| Compound | Symmetry | Functional | Energy separation to the next valence band of the same spin [eV] |
|---|---|---|---|
| VNbRa₂O₆ | I4/mmm | r²SCAN+U | 0.00 |